According to PET-OMat-S (machine-learned potential), Na4GaCl5 (No. 12) has a mean atomic volume of 24 Å3/atom. At the HSE06 + SOC level, Ba4Bi2O (P21/m) shows a relaxation-time-normalized conductivity at room temperature (undoped, third-highest principal value) of 5e-06 ×10¹⁸ per Ω m s, a relaxation-time-normalized conductivity at 600 K (undoped, third-highest principal value) of 0.0054 ×10¹⁸ per Ω m s and a relaxation-time-normalized conductivity at 900 K (undoped, third-highest principal value) of 0.073 ×10¹⁸ per Ω m s. At the r2SCAN + SOC level, niobium diarsenide (No. 12) (remark: The undoped crystal's own electrons and holes change the coefficient by 10 μV/K or more up to 10²⁰ per cm³ at 300 K, up to 10²¹ at 600 K and up to 10²¹ at 900 K, and the second set's often at heavier doping and lower temperature too. Those values, of which some even have their sign reversed, hang on the overlap, and on giving electrons and holes the same relaxation time. r2SCAN can close a real gap. HSE06 gives these bands no gap) shows an intrinsic Seebeck coefficient along the least conductive principal axis at room temperature of 35 uV/K, an intrinsic Seebeck coefficient along the least conductive principal axis at 600 K of 31 uV/K and an intrinsic Seebeck coefficient along the least conductive principal axis at 900 K of 28 uV/K. According to r2SCAN, harmonic, pyrochlore Lu2V2O7 (Fd-3m) has a min. optical phonon freq. at Γ (DFT-r2SCAN, neg. if imag.) of -65 cm-1, a r2SCAN frequency of the highest-lying Γ phonon before the LO-TO correction of 721 cm-1, a lowest phonon frequency at cell-doubling wave vectors from r2SCAN (negative values denote imaginary modes) of -180 cm-1, a max. imag. phonon freq. (r2SCAN, listed as negative, 0 if none) of -180 cm-1 and a max. phonon freq. (r2SCAN) of 745 cm-1. According to PBEsol+SOC, the Pt5Ni (010) surface (No. 65) (thickness t = 5.8 Å) has an electron work function of 5.7 eV. At the r2SCAN level, YPtGa4 (No. 63) shows a N_4d(EF) of Y in states/(eV·Y atom) of 0.40, a N_5d(EF) of Pt in states/(eV·Pt atom) of 0.15, a N_4s(EF) of Ga in states/(eV·Ga atom) of 0.043 and a N_4p(EF) of Ga in states/(eV·Ga atom) of 0.19. According to PBEsol, SrScAgTe3 (No. 63) (remark: doubtful: the gap is so narrow that the bands may be inverted) has a directional harmonic mean hole mass ⟨1/mh*⟩⁻¹ of 0.234 m₀. At the r2SCAN level, Mn3Fe3Si2 (No. 160) shows an elastic stiffness constant C11 of 277 GPa, an elastic stiffness constant C12 of 96.3 GPa, an elastic stiffness constant C13 of 51.0 GPa, an elastic stiffness constant C33 of 293 GPa, an elastic stiffness constant C44 of 50.9 GPa and an elastic stiffness constant C14 of -64.9 GPa. According to r2SCAN, LaZn2In2 (No. 139) has an elastic shear modulus of 44.9 GPa, an E of 111 GPa, a lateral contraction ratio ν of 0.24, a volumetric mass density of 7.36 g/cm^3, a B of 69.8 GPa and an AU of 0.21. At the HSE06 level, FeRh2S4 (P-1) (on the lattice of FeRh2Se4) (remark: doubtful: a control may not isolate what it is meant to, or may not be quite as described) shows a theoretical band gap Eg of 1.3 eV. At the r2SCAN+rVV10 level, Sn2SbSe6 (No. 12) shows a N_5s(EF) of Sn in states/(eV·Sn atom) of 0.026, a N_5p(EF) of Sn in states/(eV·Sn atom) of 0.011, a N_5s(EF) of Sb in states/(eV·Sb atom) of 0.35, a N_5p(EF) of Sb in states/(eV·Sb atom) of 0.023 and a N_4p(EF) of Se in states/(eV·Se atom) of 0.21. According to r2SCAN+rVV10, LaHICl (P63mc) (remark: without LO-TO splitting) has a highest optical phonon frequency at Γ of 983 cm-1. At the r2SCAN+D3(BJ) level, ZrSe5 (No. 63) (uniaxial [001] strain of -2.4%, laterally clamped) (remark: doubtful) shows a lowest zone-centre optic mode frequency (negative when imaginary) of -77.28 cm-1. At the Eliashberg theory (on r2SCAN's linear response, with PBEsol's spin-orbit correction) level, Y3Bi2Se (No. 164) shows a Sommerfeld constant from r2SCAN with any spin-orbit coupling correction included of 6.01 mJ/(mol K²), an anisotropic Migdal–Eliashberg critical temperature Tc (r²SCAN, SOC-corrected where applicable) of 0.0 K, an electron-phonon coupling constant λ of 0.35, an isotropic Eliashberg Tc of 0.0 K, an electron–phonon coupling constant times mean square phonon energy (r2SCAN, including any spin–orbit correction) of 68 meV² and a r2SCAN logarithmically averaged phonon energy ħω_log, with the spin-orbit coupling correction if any of 12.4 meV. According to r2SCAN+U, Mn3Cr3Ti2O16 (No. 1) has a magnetization M of 0.6 Bohr magnetons per atom. According to r2SCAN+rVV10, SrLaCuTe3 (No. 63) has a 5d-projected electron count per La site in the occupied bands of 2.0, a 4f-projected electron count per La site in the occupied bands of 0.2, a centre of gravity of the occupied La 4f states with respect to the top of the valence band of -1.26 eV, a 3d-projected electron count per Cu site in the occupied bands of 9.8, a centre of gravity of the occupied Cu 3d states with respect to the top of the valence band of -1.92 eV and a 5s-projected electron count per Te site in the occupied bands of 1.8. At the r2SCAN+rVV10 level, Ag6RuCl12 (No. 148) shows a spontaneous magnetization of 0.054 T and an electron spin polarisation at εF of 29 %. At the HSE06 level, potassium tetratitanate (No. 12) shows an εs of 19. According to HSE06, Ba3SiTeSe4 (No. 140) has a theoretical band gap Eg of 2.2 eV. At the LDA level, CdZn4S5 (R3m) shows a directional harmonic mean hole mass ⟨1/mh*⟩⁻¹ of 0.446 m₀. According to PET-MAD-S 1.6 (machine-learned potential), HfMoN (No. 129) has a C44 of 144.6 GPa, a polycrystalline Poisson's ratio ν (Hill average) of 0.230, an isotropic aggregate VP of 6.034 km/s, a S-wave velocity of the polycrystalline material of 3.572 km/s and a Debye temperature from elastic constants of 499.1 K. At the r2SCAN+U level, sodium iron trifluoride (No. 62) shows an energy above hull (E_hull) of 0.0 meV/atom and a volumetric mass density of 3.72 g/cm^3. According to r2SCAN with HSE06 band edges, a Ni-for-Mg substitution (Ni_Mg) in MgAl2SiN4 (No. 121) (growth conditions giving the lowest defect formation energy) has a ΔEf(q = +2) with the Fermi energy at the VBM of -0.43 eV, a ΔEf(q = +1) with the Fermi energy at the VBM of -0.34 eV, a ΔEf(q = 0) with the Fermi energy at the VBM of 1.20 eV, a ΔEf(q = -1) with the Fermi energy at the VBM of 4.80 eV and a ΔEf(q = -2) with the Fermi energy at the VBM of 9.84 eV. At the r2SCAN level, Cu2As2O7 (C2/m) shows an energy above hull (E_hull) of 12 meV/atom, an E_coh of 4.14 eV per atom and a volumetric mass density of 4.76 g/cm^3. In experiments on Cu2As2O7 (monoclinic), the density is 4.67 g/cm³. According to r2SCAN+U+rVV10 shifted to the HSE06 gap, Tl2FeSnCl6 (No. 2) has a zero-frequency electronic refractive index of 2.07, an optical dielectric constant of 4.30, a real part of the complex refractive index at 589 nm of 2.16, a long-wavelength refractive-index anisotropy of 0.033, a birefringence at 589 nm of 0.037 and a constringence of 17. At the r2SCAN level, Sr2FeCrAsO3 (No. 129) shows a single-axis rms displacement u_rms (Sr, 298 K) of 0.078 Å, a single-axis rms displacement u_rms (Fe, 298 K) of 0.081 Å, a single-axis rms displacement u_rms (Cr, 298 K) of 0.063 Å, a single-axis rms displacement u_rms (As, 298 K) of 0.079 Å and a single-axis rms displacement u_rms (O, 298 K) of 0.087 Å. According to PBEsol, Sr4SnP (P4/mmm) has a N(E) within ~0.4 eV of EF of 0.413 states/eV per atom. At the r2SCAN level, Bi6TiV2O16 (No. 5) shows a Ps of 38.2 μC cm⁻², a switching energy barrier ΔE (upper limit) of 21.1 meV/atom, an upper bound to the double-well depth of the polar distortion of 21.1 meV/atom, an ideal polarisation reversal field (upper limit) of 10.1 MV/cm and an energy of the nonpolar reference structure relative to the polar phase of 21.1 meV/atom. At the PBEsol level, TaTi2C3 (No. 129) shows a volumetric mass density of 8.400 g/cm^3, an average nearest-neighbour interatomic distance of 2.126 Å, a length of lattice vector a of 3.084 Å, a lattice constant c of 13.00 Å and an average of the 6 shortest interatomic distances from the Ti site of 2.170 Å. According to r2SCAN, CaFeZnAs2 (No. 129) has a magnetization M of 0.0 Bohr magnetons per atom. At the r2SCAN+SOC level, MgPtPdSn (No. 216) (in the MgPtPdAl lattice) shows a N(E) within ~0.2 eV of EF of 0.305 states/eV per atom and a ⟨vF⟩ of 10.43 10⁵ m/s. According to r2SCAN, Ba4Zn3Ga5 (No. 187) has a formation energy ΔEcp relative to the most competing phases of 31 meV/atom and a DOS(EF) of 0.56 per eV per atom.